First-principles data

| Compound | Space group | Theory | Optical birefringence | n | measured |
|---|---|---|---|---|---|
| Li₅KSe₃ | Amm2 | r²SCAN, of the electrons alone | 0.006 | 1.967 | - |
| RbBr₂ | C2/m | r²SCAN, of the electrons alone, at long wavelengths | 0.616 | 1.841 | - |
| Ti₂ZrS₆ | P-31m | r²SCAN, of the electrons alone, at long wavelengths | 1.221 | 3.498 | - |
| AuCsP | Cmce | r²SCAN, of the electrons alone, at long wavelengths | 0.661 | 2.585 | - |
| K₃NaS₄O₆ | P-3m1 | HSE06, of the electrons alone, at long wavelengths | 0.090 | 1.531 | - |
| TiK₂OF₄ | P4mm | r²SCAN, of the electrons alone, at long wavelengths | 0.273 | 1.544 | - |
| NbO2(ClO2) | P21 | r²SCAN, of the electrons alone, at long wavelengths | 0.565 | 2.036 | - |
| HgSCNCl | Pnma | r²SCAN, of the electrons alone, at long wavelengths | 0.426 | 1.978 | - |
| ScCN₂F | C2/m | HSE06, of the electrons alone, at long wavelengths | 0.606 | 1.782 | - |
| MgCa₅P₄ | P2₁/m | r²SCAN, of the electrons alone, at long wavelengths | 0.046 | 2.694 | - |
| β-CrK₂O₄ | - | r²SCAN, of the electrons alone, at long wavelengths | 0.018 | 1.660 | refractive index = 1.7261 (tarapacaite, at 589 nm) |
| NbOCl₂ | C2 | r²SCAN, of the electrons alone | 0.593 | 2.172 | - |
| Hg3HfTe2F6 | P-3m1 | r²SCAN, of the electrons alone, at long wavelengths | 0.328 | 2.247 | - |
| TlMgCl3 | P63/mmc | r²SCAN, of the electrons alone, at long wavelengths | 0.018 | 1.868 | - |
| SrCaO₄ | P2/c | HSE06, of the electrons alone, at long wavelengths | 0.124 | 1.698 | - |
| Li₂IBr | Pna2₁ | r²SCAN, of the electrons alone, at long wavelengths | 0.012 | 1.706 | - |